* ThNI (P4/nmm): r2SCAN+rVV10 (remark: without LO-TO splitting) highest Γ-point phonon frequency 571 1/cm